Calculated properties

Task: estimate the HSE06 result for TiTa2Nb3 (P4/mmm, tetragonal) (on the lattice of TiTa2Mo3).
Answer: lowest q = 0 optical phonon frequency ν_opt (minus sign if imaginary) 52.10 cm^-1

Q: What does LDA give for Ag2CdSnTe4 (I-42m)?
A: The volume is 31.7 Å3/atom.

Q: What does r2SCAN+rVV10 give for Li4Ra3As4 (Immm, orthorhombic)?
A: The EFG V_zz (Li) is 0.096 ×10²¹ V/m², the quadrupole asymmetry parameter for lithium is 0.10, the modulus of the lithium nuclear quadrupole coupling e²Qq/h is 0.093 MHz and the frequency of the uppermost Li NQR line is 0.047 MHz.

Task: estimate the r2SCAN+U+rVV10 result for Rb3AgCo2Cl8 (P-3m1, trigonal).
Answer: Weiss temperature -28 K